Calculated properties

formula & space group & functional & result \\
\hline
YMg$_{2}$Ag$_{3}$ & P4/mmm, No. 123 & r2SCAN & interband ε2 (3 eV) 6.0; interband ε2 (5 eV) 3.3 \\
Ag$_{2}$RhF$_{6}$ & P4$_{2}$/mnm, No. 136 & r2SCAN & net magnetic moment 0.11 μB per atom \\